Calculated properties

At the DFT-r2SCAN level, BiScTeO6 [No. 163] (at 300 K) shows a κL along a of 3.7 W/m-K, a lattice contribution to the b-axis thermal conductivity of 3.7 W/m-K and a κ_lat (c axis) of 3.3 W/m-K.
At the r2SCANh level, Bi2O3 [No. 167] shows an ion-clamped dielectric constant of 5.88, a lowest zone-center optical phonon frequency of 74 cm⁻¹ and a wavenumber of the highest vibrational mode at the Brillouin zone center with TO–LO splitting of 551 cm⁻¹.
At the r2SCAN+rVV10 with HSE06 band edges level, cubic CaS (100) on rhombohedral RbTmS2 (0001) (remark: 4f levels left out) shows a valence band offset (film relative to the substrate) of -2.99 eV and a conduction band offset (film relative to the substrate) of -2.78 eV.
At the HSE06 + spin-orbit coupling level, mobile holes (h⁺) in Ba4Te2SeS [No. 10] shows a 900 K Seebeck coefficient when doped to 1e+18 carriers per cubic centimeter of 637 μV/K, a 900 K Seebeck coefficient when doped to 1e+19 carriers per cubic centimeter of 441 μV/K, a 900 K Seebeck coefficient when doped to 1e+20 carriers per cubic centimeter of 257 μV/K and a 900 K Seebeck coefficient when doped to 1e+21 carriers per cubic centimeter of 120 μV/K.
At the DFT-r2SCAN level, La2MnFe2 [No. 12] shows a volume per atom of 22.4 Å³/atom.
At the DFT-PBEsol level, CoAsTe [No. 31] (remark: doubtful: two programs disagree under PBEsol) shows a heat of formation of -0.31 eV atom⁻¹.
According to r2SCAN+rVV10, Rb3Au2TlBi2 [No. 6] has an electron m* at 7° relative to the a axis of 0.39 m₀, an electron effective mass along the b axis of 0.51 m₀ and an electron effective mass me* at 7° from the (001) normal of 1.5 m₀.
According to DFT-r2SCAN, La4Ga3 [No. 166] has a bandwidth of hyperbolic dispersion of 0.00 eV and a mean imaginary part of the interband dielectric function from 800 to 2500 nm of 40.
At the HSE12s level, Eu3Bi2 [No. 164] shows a lowest q = 0 optical phonon frequency ν_opt (minus sign if imaginary) of 51.48 cm⁻¹.
At the DFT-r2SCAN level, RaLa2H8 [No. 71] shows a formation energy relative to the convex hull of 24 meV per atom, a cohesive energy of 3.17 eV atom⁻¹, a calculated density of 5.71 g/cm^3 and a formation energy per atom including spin-orbit coupling of -0.621 eV atom⁻¹.
At the DFT-r2SCAN level, Sr2Ba3CdPb2Te8 [No. 12] (remark: doubtful) shows a harmonic mean of the directional hole effective masses of 0.461 m₀.
According to DFT-r2SCAN, CrS [P42/mmc] has a calculated band gap Eg of 1.48 eV.
According to DFT-r2SCAN, the (010) Ti3C2N surface [No. 71] (top layer Ti3C2N, then Ti3C2N) has an out-of-plane displacement of outer titanium atoms (positive away from the slab centre) of -0.11 Å, an out-of-plane displacement of outer carbon atoms (positive away from the slab centre) of 0.02 Å and an out-of-plane displacement of outer nitrogen atoms (positive away from the slab centre) of -0.02 Å.
At the r2SCAN+U level, Na3Mg2CoO6 [No. 12] shows a ΔE to next VB (same spin) of 0.00 eV.
At the DFT-r2SCAN level, CaRh3ZnGa [No. 187] shows a bulk modulus B of 136 GPa.
According to DFT-HSE06, Y3CoSn3 [No. 12] has a calculated band gap Eg of 0.00 eV.
At the linear response in r2SCAN level, NbV2Si [No. 131] shows an electron-phonon mass enhancement parameter λ of 1.10.
According to DFT-HSE06, a complex of a C-for-O substitution and a La-for-Hf substitution (C_O–La_Hf) in monoclinic HfO2 (remark: the host may rearrange around C_O–La_Hf(+5); C_O–La_Hf(+5) may not be converged) has a (5+/3+) defect level above the top of the valence band of 2.21 eV and a (5+/3+) defect level below the bottom of the conduction band of 3.48 eV.
At the r2SCAN+rVV10 with HSE06 band edges level, the Te vacancy (V_Te) in CuMgInTe3 [No. 8] (site 2a at 0.5 0 0.2) (remark: further charges may be stable) shows a (2+/0) defect level above the top of the valence band of 0.08 eV and a (2+/0) defect level below the bottom of the conduction band of 1.34 eV.
According to DFT-HSE06, a complex of a N-for-O substitution and a Ga self-interstitial (N_O–Ga_i) in monoclinic Ga2O3 has a total magnetic moment in charge state +2 of 0 μB and a total magnetic moment in charge state 0 of 0 μB.
According to PET-OMat-S (machine-learned potential), CaCu3 [No. 166] has a GH of 25.39 GPa, an isotropic Young's modulus in the Voigt–Reuss–Hill (VRH) scheme of 66.50 GPa, an elastic constant C11 of 134.1 GPa, an elastic constant C12 of 59.85 GPa, an elastic constant C13 of 23.82 GPa and an elastic constant C33 of 76.36 GPa.
At the Tersoff (force field) level, BeO [No. 223] (at 5 GPa) shows a lowest q = 0 optical phonon frequency ν_opt (minus sign if imaginary) of 178.4 cm⁻¹.
At the r2SCAN + spin-orbit coupling level, Ag6CrSiO8 [No. 141] (remark: The undoped crystal's own electrons and holes change the coefficient by 10 μV/K or more up to 10²⁰ per cm³ at 300 K, up to 10²⁰ at 600 K and up to 10²¹ at 900 K, and the second set's often at heavier doping and lower temperature too. Those values, of which some even have their sign reversed, hang on the gap, and on giving electrons and holes the same relaxation time. r2SCAN can close a real gap. HSE06 gives these bands a gap of 0.68 eV) shows an intrinsic a-axis conductivity per unit relaxation time (σa/τ) at room temperature of 3.1 ×10¹⁸ per Ω m s, an intrinsic a-axis conductivity per unit relaxation time (σa/τ) at T = 600 K of 5.5 ×10¹⁸ per Ω m s, an intrinsic a-axis conductivity per unit relaxation time (σa/τ) at T = 900 K of 8.0 ×10¹⁸ per Ω m s, an intrinsic c-axis conductivity normalised by the relaxation time τ at room temperature of 4.1 ×10¹⁸ per Ω m s, an intrinsic c-axis conductivity normalised by the relaxation time τ at 600 K of 7.0 ×10¹⁸ per Ω m s and an intrinsic c-axis conductivity normalised by the relaxation time τ at 900 K of 10 ×10¹⁸ per Ω m s.
According to DFT-r2SCAN, Ti3Nb2C3N2 [No. 160] has a heat of formation of -1.25 eV atom⁻¹.